First-principles data

Ba2AcLaO4I2 (space group Cm) | HSE03 (remark: doubtful: it includes the strain energy of another functional's geometry) | energy difference ΔE with respect to the Amm2 arrangement having 53% dissimilar-atom pairs -5.465 meV/atom